First-principles data

We ran r2SCAN+rVV10 on CsNaP2S6 [C2] and found that its unit cell volume is 527.8 Å³ and its number of formula units Z is 2.